Computed values

DFT-r2SCAN gives tetragonal BaFeSi<sub>3</sub> (space group I4mm, tetragonal) an average Ba Bader charge of 1.17 e, an average Fe Bader charge of -0.10 e and an average Si Bader charge of -0.36 e.